Computed values

## Ag2MgSiS4 (space group I-4), Dy on Ag's site, site 2c at 0 0.5 0.25
r2SCAN with HSE06 band edges results
remark: further charges may be stable; 4f levels left out
(+/2+) thermodynamic transition level above the valence band edge: 1.94 eV
(+/2+) thermodynamic transition level below the conduction band edge: 0.99 eV
(0/+) thermodynamic transition level above the valence band edge: 2.55 eV
(0/+) thermodynamic transition level below the conduction band edge: 0.38 eV